First-principles data

| compound | symmetry | functional | result | expt. |
|---|---|---|---|---|
| Gd16Si8O39 | P1, No. 1 | r²SCAN | modulus of rigidity (G) 57 GPa; modulus of elasticity in tension 148 GPa | - |
| MnVTe4 | P2/m | r2SCAN+rVV10 | modulus of rigidity (G) 15.2 GPa; modulus of elasticity in tension 39.4 GPa; lateral contraction ratio ν 0.30; density ρ 6.38 g/cm³; bulk modulus under hydrostatic loading 32.0 GPa; universal anisotropy index A^U 1.3 | - |
| Y3O3S | R-3, No. 148 | r²SCAN | modulus of rigidity (G) 61.2 GPa; modulus of elasticity in tension 155 GPa; lateral contraction ratio ν 0.27; density ρ 4.75 g/cm³; bulk modulus under hydrostatic loading 112 GPa; universal anisotropy index A^U 0.11 | - |
| Mo2GaC MAX phase | - | r²SCAN | modulus of rigidity (G) 103 GPa; modulus of elasticity in tension 263 GPa | - |
| Ba3Pd2P2 | Immm, No. 71 | r2SCAN+rVV10 | modulus of rigidity (G) 20.0 GPa; modulus of elasticity in tension 52.8 GPa; lateral contraction ratio ν 0.32; density ρ 5.95 g/cm³; bulk modulus under hydrostatic loading 48.3 GPa; universal anisotropy index A^U 0.50 | - |
| RbPbIO6 | P6_322, No. 182 | r²SCAN | modulus of rigidity (G) 20.1 GPa; modulus of elasticity in tension 52.7 GPa; lateral contraction ratio ν 0.31; density ρ 5.29 g/cm³; bulk modulus under hydrostatic loading 34.7 GPa; universal anisotropy index A^U 1.9 | - |
| LaYTe3 | Pnma, No. 62 | r2SCAN+rVV10 | modulus of rigidity (G) 26.5 GPa; modulus of elasticity in tension 68.6 GPa; lateral contraction ratio ν 0.29; density ρ 6.28 g/cm³; bulk modulus under hydrostatic loading 54.4 GPa; universal anisotropy index A^U 0.47 | - |
| K3SiTe3 | C2/m, No. 12 | r2SCAN+rVV10 | modulus of rigidity (G) 10.6 GPa; modulus of elasticity in tension 26.4 GPa; lateral contraction ratio ν 0.25; density ρ 3.43 g/cm³; bulk modulus under hydrostatic loading 17.3 GPa; universal anisotropy index A^U 0.64 | density = 3.36 g/cm³ (monoclinic, directly measured) |
| NaP4N7 | C2/c, No. 15 | r2SCAN+rVV10 | modulus of rigidity (G) 85 GPa; modulus of elasticity in tension 206 GPa | - |
| PdRhTiSe4 | Cm, No. 8 | r²SCAN | modulus of rigidity (G) 17.2 GPa; modulus of elasticity in tension 48.4 GPa; lateral contraction ratio ν 0.40; density ρ 7.02 g/cm³; bulk modulus under hydrostatic loading 82.7 GPa; universal anisotropy index A^U 24 | - |
| Ta28HgTe4Se4 | P4mm, No. 99 | r2SCAN+rVV10 | modulus of rigidity (G) 35 GPa; modulus of elasticity in tension 85 GPa | - |
| Mg2Ir3Al9 | Cmcm, No. 63 | r²SCAN | modulus of rigidity (G) 26.9 GPa; modulus of elasticity in tension 75.3 GPa; lateral contraction ratio ν 0.40; density ρ 6.41 g/cm³; bulk modulus under hydrostatic loading 125 GPa; universal anisotropy index A^U 11 | - |